compound  symmetry  system  theory  remark  result
CaPu(BO3)2  R-3  -  r2SCAN meta-GGA  -  magnetisation 0.38 T
Pd4PtZr2  C2/m, no. 12  -  r2SCAN meta-GGA  -  elastic constant (C11) 263 GPa; elastic constant (C12) 157 GPa; elastic constant (C13) 121 GPa; elastic constant (C22) 249 GPa; elastic constant (C23) 161 GPa; elastic constant (C33) 240 GPa
Ag2NaRbTe2  P-3m1, no. 164  -  MACE-MPA-0 (machine-learned potential)  -  lowest optical phonon at the zone centre (negative if imaginary) 39.48 cm⁻¹
Li3NaO4Si  I41/a, no. 88  magnesium substitutional on lithium, 16f position, fractional coordinates 0.03, 0.09, 0.56, synthesis conditions most favouring the defect  r2SCAN with HSE06 band edges  further charges may be stable  formation energy with Fermi level in mid gap -0.50 eV
InIrNiZr  F-43m, no. 216  -  r2SCAN meta-GGA  -  wavelength (dip in reflectance) 600 nm; reflectance (dip in reflectance) 39 %
C2NbTa(10-11)  P63/mmc, no. 194  -  r2SCAN meta-GGA  -  surface energy 2.53 J/m²
SrZr0.75Hf0.25O3/Sr0.5Pb0.5Hf0.75Ti0.25O3 heterojunction, coherently strained to (001)-oriented SrZr0.75Hf0.25O3  -  -  a dielectric-dependent hybrid + SOC  -  hole barrier from the first layer into the second -1.236 eV; theoretical first layer's gap 6.032 eV; theoretical second layer's gap 3.541 eV
HMgPuSn  P4/nmm, no. 129  -  r2SCAN meta-GGA  -  states at Fermi level with spin-orbit coupling 0.73 per eV per atom
3C-SiC  F-43m  Si on C's site  r2SCAN with HSE06 band edges  -  emission width at 300 K (electron capture at charge +1) 0.38 eV
Ga5PAs4  I-4m2  +0.8% biaxial strain in the (001) plane  r2SCAN meta-GGA  -  lowest optical phonon at the zone centre (negative if imaginary) 65.35 cm⁻¹
As5Ga6P  Cm, no. 8  -  r2SCAN meta-GGA  -  lattice constant a 6.894 Å; lattice constant b 11.94 Å; lattice constant c 6.893 Å; density 5.114 g/cm³; mean distance to the nearest neighbour 2.414 Å; β of the conventional cell 109.5 °
CoFeGeV  F-43m, no. 216  -  r2SCAN meta-GGA  -  reflectance (450 nm) 61 %; reflectance (550 nm) 64 %; reflectance (633 nm) 64 %; reflectance (650 nm) 63 %
Au2Si2Y5  Cmce, no. 64  -  r2SCAN meta-GGA  -  theoretical band gap with spin-orbit coupling 0.00 eV
In7N3As3Sb  Imm2  -2.4% uniaxial strain along [001]  rev-vdW-DF2  -  density of states within about 0.4 eV of the Fermi level 0.151 states/eV per atom
Pd6Au2Zn  C2/m  -  r2SCAN meta-GGA  -  permittivity at 633 nm (ε1) -11; permittivity at 633 nm (ε2) 19
Cu3S3Y  R-3, no. 148  evaluated at temperature T = 300 K  r2SCAN meta-GGA  -  cubic forces at classical thermal displacements percent of harmonic 24; four phonon percent of heat carrying phonons scattering 27; tunnelling percent of conductivity 19
GaLiO6Si2  C2/c, no. 15  gallium vacancy  r2SCAN with HSE06 band edges  The perfect crystal gains by a distortion that a defect or a carrier set off in another calculation, so it is probably unstable at 0 K, and these numbers are for the undistorted form  unpaired electrons (charge +1) 0.00; unpaired electrons (charge -2) 1; unpaired electrons (charge -3) 0.00
Au2Zn3(010)  Cmcm, no. 63  -  r2SCAN+rVV10  -  work function 4.68 eV
Cs2GePbSnTe4  Cm, no. 8  -  HSE06 hybrid DFT  -  density 5.514 g/cm³; mean distance to the nearest neighbour 3.080 Å; lattice constant a 18.72 Å; lattice constant b 4.393 Å; lattice constant c 9.640 Å; β of the conventional cell 116.8 °
Ge3PdPt4Sr2  P-4m2, no. 115  -  r2SCAN meta-GGA  -  permittivity at 633 nm (ε1) -3.8; permittivity at 633 nm (ε2) 14
TaO2(100) on top of Cu2CdSnTe4(101)  -  -  r2SCAN+rVV10  this method failed a lab check: work of separation  work of separation 0.664 J/m²
B2Hf2Ru5Si  P4/mbm, no. 127  -  r2SCAN meta-GGA  -  mean Bader basin volume (Hf) 11.9 Å³; mean Bader basin volume (Ru) 15.7 Å³; mean Bader basin volume (Si) 11.7 Å³; mean Bader basin volume (B) 7.6 Å³
AlF4Ga  C2/m, no. 12  -  r2SCAN+rVV10  -  quadrupole coupling size (Al) 5.83 MHz; highest NQR line (Al) 1.72 MHz
C30H28N2S16  P-1, no. 2  -  r2SCAN+rVV10  -  field gradient Vzz (N) -9.74 ×10²¹ V/m²; field gradient's asymmetry (N) 0.26; quadrupole coupling size (N) 4.81 MHz; highest NQR line (N) 3.92 MHz
CoSnY4  C2/c, no. 15  -  r2SCAN meta-GGA  -  field gradient Vzz (Co) -0.95 ×10²¹ V/m²; field gradient's asymmetry (Co) 0.49; quadrupole coupling size (Co) 9.66 MHz; highest NQR line (Co) 2.02 MHz; field gradient Vzz (Sn) 12.5 ×10²¹ V/m²; field gradient's asymmetry (Sn) 0.06
CsRbSiTeSe2  C2/m  -  HSE06 hybrid DFT  -  theoretical band gap 2.50 eV
Cl4NpO2Tl2  C2/m, no. 12  -  r2SCAN+rVV10  -  electron effective mass 8.00 electron masses
GeMg2P4Si  I-4, no. 82  -  DFT (PBEsol)  -  formation energy -0.36 eV per atom
CdCu4Li5  Cmmm, no. 65  -  DFT (PBEsol)  without LO-TO splitting  highest zone-center phonon 443 cm⁻¹
Mo5Ti  Cmmm, no. 65  -  r2SCAN meta-GGA  metallic, and in good metals electrons carry most of the heat  bulk over shear modulus 2.43; longitudinal sound speed 6.34 km/s; transverse sound speed 3.27 km/s; mean sound speed 3.66 km/s; Debye temperature 436 K; minimum lattice thermal conductivity 1.1 W/(m K)
AlGaTi6  Fm-3m, no. 225  -  r2SCAN meta-GGA  -  largest atomic moment 0.47 μB; magnetisation 0.00 T; size of the spin polarisation at Fermi level 0.00 %; lead of parallel spins over the best other order -6 meV per magnetic atom
Ca3Fe2O9Pb  P-3m1, no. 164  -  DFT (PBEsol)  -  lowest optical phonon at the zone centre (negative if imaginary) -187.3 cm⁻¹